DFT results

At the DFT-PBEsol level, Sc$_2$RuIn in P4/mmm, No. 123 shows a unit cell volume (Z = 1) of 75.39 Å³.